Calculations on La6PdAu (I4/mmm) with r2SCAN yield an interband contribution to ε2 at 0.5 eV of 90, an interband contribution to ε2 at 0.75 eV of 68, an interband contribution to ε2 at 1 eV of 46, an interband contribution to ε2 at 1.25 eV of 45, an interband contribution to ε2 at 1.5 eV of 40 and an interband contribution to ε2 at 2 eV of 20.

Calculations on Ca2Pd2Pt4P (I4/mmm) with r2SCAN yield an interband contribution to ε2 at 3 eV of 11 and an interband contribution to ε2 at 5 eV of 6.4.

Calculations on Zr3GeC (Cmcm) with r2SCAN yield an interband contribution to ε2 at 3 eV of 13 and an interband contribution to ε2 at 5 eV of 9.6.

Calculations on Fe6CoGe (P4/mmm) with r2SCAN yield an interband contribution to ε2 at 3 eV of 14 and an interband contribution to ε2 at 5 eV of 6.3.

Calculations on Pd12AlSn3 (P4/mmm) with r2SCAN yield an interband contribution to ε2 at 3 eV of 12 and an interband contribution to ε2 at 5 eV of 5.1.

With r2SCAN, we obtain for Fe2Rh3Al (Cmmm) an interband contribution to ε2 at 0.5 eV of 33, an interband contribution to ε2 at 0.75 eV of 20, an interband contribution to ε2 at 1 eV of 19, an interband contribution to ε2 at 1.25 eV of 27, an interband contribution to ε2 at 1.5 eV of 29 and an interband contribution to ε2 at 2 eV of 26.

Calculations on La3Ir7Ge2 (R-3m) with r2SCAN yield an interband contribution to ε2 at 3 eV of 15 and an interband contribution to ε2 at 5 eV of 8.9.

Calculations on ZrAu6Ga (C2/m) with r2SCAN yield an interband contribution to ε2 at 0.5 eV of 39, an interband contribution to ε2 at 0.75 eV of 48, an interband contribution to ε2 at 1 eV of 52, an interband contribution to ε2 at 1.25 eV of 49, an interband contribution to ε2 at 1.5 eV of 41 and an interband contribution to ε2 at 2 eV of 24.

Calculations on CrRh5Ir2 (I4/mmm) with r2SCAN yield an interband contribution to ε2 at 0.5 eV of 139, an interband contribution to ε2 at 0.75 eV of 93, an interband contribution to ε2 at 1 eV of 75, an interband contribution to ε2 at 1.25 eV of 57, an interband contribution to ε2 at 1.5 eV of 54 and an interband contribution to ε2 at 2 eV of 39.

With r2SCAN, we obtain for VRh6Zn5 (Cmmm) an interband contribution to ε2 at 3 eV of 18 and an interband contribution to ε2 at 5 eV of 6.0.

With r2SCAN, we obtain for YTi2 (Cmcm) an interband contribution to ε2 at 3 eV of 14 and an interband contribution to ε2 at 5 eV of 6.4.

Calculations on AgPSe (Pnma) with r2SCAN yield an interband contribution to ε2 at 3 eV of 11 and an interband contribution to ε2 at 5 eV of 8.1.

With r2SCAN, we obtain for ScIrIn (P-62m) an interband contribution to ε2 at 0.5 eV of 61, an interband contribution to ε2 at 0.75 eV of 36, an interband contribution to ε2 at 1 eV of 23, an interband contribution to ε2 at 1.25 eV of 22, an interband contribution to ε2 at 1.5 eV of 14 and an interband contribution to ε2 at 2 eV of 16.

Calculations on YPt8 (I4/mmm) with r2SCAN yield an interband contribution to ε2 at 3 eV of 14 and an interband contribution to ε2 at 5 eV of 7.1.

With r2SCAN, we obtain for Sc6Rh5Al (Immm) an interband contribution to ε2 at 0.5 eV of 177, an interband contribution to ε2 at 0.75 eV of 75, an interband contribution to ε2 at 1 eV of 36, an interband contribution to ε2 at 1.25 eV of 21, an interband contribution to ε2 at 1.5 eV of 14 and an interband contribution to ε2 at 2 eV of 8.4.

Calculations on Re6RhPt (P-6m2) with r2SCAN yield an interband contribution to ε2 at 3 eV of 37 and an interband contribution to ε2 at 5 eV of 18.